Simulation summary

DFT (r2SCAN) run on LaYS₃ (Pnma) finished: conduction-band Fröhlich electron–phonon coupling constant = 1.21, electron polaron binding energy = 45 meV, electron effective mass including polaronic renormalisation = 0.58 m_e, mean polar LO phonon energy = 37 meV
DFT (r2SCAN) run on ZnInRhO₄ (Imma) finished: conduction-band Fröhlich electron–phonon coupling constant = 1.12, electron polaron binding energy = 62 meV, electron effective mass including polaronic renormalisation = 0.64 m_e, Fröhlich α (holes) = 2.30, polaron binding energy for holes = 130 meV, hole effective mass including the polaron correction = 3.4 m_e
DFT (r2SCAN) run on crawfordite (Na₃Sr(CO₃)(PO₄)) finished: conduction-band Fröhlich electron–phonon coupling constant = 4.41, electron polaron binding energy = 197 meV, electron effective mass including polaronic renormalisation = 1.7 m_e, Fröhlich α (holes) = 15.3, mean polar LO phonon energy = 42 meV
r²SCAN+rVV10 and r²SCAN run on CsHoSiS4 (P212121) finished: conduction-band Fröhlich electron–phonon coupling constant = 4.29, electron polaron binding energy = 111 meV, Fröhlich α (holes) = 4.41, polaron binding energy for holes = 115 meV, mean polar LO phonon energy = 25 meV
DFT (r2SCAN) run on BaAg₂SnS₄ (I222) finished: conduction-band Fröhlich electron–phonon coupling constant = 1.25, electron polaron binding energy = 28 meV, electron effective mass including polaronic renormalisation = 0.39 m_e, Fröhlich α (holes) = 1.52, polaron binding energy for holes = 34 meV, hole effective mass including the polaron correction = 0.63 m_e
r²SCAN+rVV10 and r²SCAN run on SrZnCl₄ (I4₁/a) finished: conduction-band Fröhlich electron–phonon coupling constant = 3.28, electron polaron binding energy = 82 meV, electron effective mass including polaronic renormalisation = 0.86 m_e, Fröhlich α (holes) = 8.08, mean polar LO phonon energy = 24 meV
DFT (r2SCAN) run on Cs₂SrP₂O₇ (C2/c) finished: conduction-band Fröhlich electron–phonon coupling constant = 3.49, electron polaron binding energy = 140 meV, electron effective mass including polaronic renormalisation = 1.0 m_e, Fröhlich α (holes) = 14.1, mean polar LO phonon energy = 38 meV
r²SCAN+rVV10 and r²SCAN run on SiSeS (Ima2) finished: conduction-band Fröhlich electron–phonon coupling constant = 0.723, electron polaron binding energy = 44 meV, electron effective mass including polaronic renormalisation = 1.0 m_e, Fröhlich α (holes) = 0.880, polaron binding energy for holes = 53 meV, hole effective mass including the polaron correction = 2.1 m_e
r²SCAN+rVV10 and r²SCAN run on LaAgTeSe (P2₁/c) finished: conduction-band Fröhlich electron–phonon coupling constant = 0.863, electron polaron binding energy = 16 meV, electron effective mass including polaronic renormalisation = 0.40 m_e, Fröhlich α (holes) = 0.875, polaron binding energy for holes = 17 meV, hole effective mass including the polaron correction = 0.40 m_e
r²SCAN+rVV10 and r²SCAN run on Sr₂CaSe₃ (P3̄m1) finished: conduction-band Fröhlich electron–phonon coupling constant = 1.59, electron polaron binding energy = 45 meV, electron effective mass including polaronic renormalisation = 0.54 m_e, Fröhlich α (holes) = 1.95, polaron binding energy for holes = 56 meV, hole effective mass including the polaron correction = 1.0 m_e
DFT (r2SCAN) run on Zr2N2S (P-3m1) finished: conduction-band Fröhlich electron–phonon coupling constant = 0.750, electron polaron binding energy = 49 meV, electron effective mass including polaronic renormalisation = 0.50 m_e, Fröhlich α (holes) = 0.772, polaron binding energy for holes = 51 meV, hole effective mass including the polaron correction = 0.55 m_e
r²SCAN+rVV10 and r²SCAN run on CdZnSe₂ (Pmn2₁) finished: conduction-band Fröhlich electron–phonon coupling constant = 0.389, electron polaron binding energy = 11 meV, electron effective mass including polaronic renormalisation = 0.12 m_e, Fröhlich α (holes) = 0.912, polaron binding energy for holes = 25 meV, mean polar LO phonon energy = 27 meV
DFT (r2SCAN) run on Sn2ClF3 (P213) finished: conduction-band Fröhlich electron–phonon coupling constant = 6.27, mean polar LO phonon energy = 30 meV
r²SCAN+rVV10 and r²SCAN run on Ba3Ca3As4P2 (P-62m) finished: conduction-band Fröhlich electron–phonon coupling constant = 0.946, electron polaron binding energy = 25 meV, electron effective mass including polaronic renormalisation = 0.44 m_e, Fröhlich α (holes) = 1.09, polaron binding energy for holes = 29 meV, hole effective mass including the polaron correction = 0.80 m_e
DFT (r2SCAN) run on YP₃O₉ (P2₁/m) finished: conduction-band Fröhlich electron–phonon coupling constant = 2.53, electron polaron binding energy = 184 meV, electron effective mass including polaronic renormalisation = 0.92 m_e, mean polar LO phonon energy = 70 meV
r²SCAN+U run on Ni2Sc2O7 (Fd-3m) finished: conduction-band Fröhlich electron–phonon coupling constant = 0.810, electron polaron binding energy = 41 meV, electron effective mass including polaronic renormalisation = 1.1 m_e, Fröhlich α (holes) = 0.974, polaron binding energy for holes = 49 meV, hole effective mass including the polaron correction = 1.6 m_e